Simulation summary

crystal; space group; theory; result
Mg2Hg2S3Se; R3m; DFT-PBEsol; "conventional cell volume (hexagonal axes) 593.7 Å³; number of atoms in the cell 24"
TiBi12O20; I23; PBE+D3; "conventional cell volume 1060 Å³; number of formula units Z 2"